Computed values

formula  symmetry  theory  enthalpy of formation [eV per atom]
BaLaBiZnO6  Pc  r²SCAN  -2.25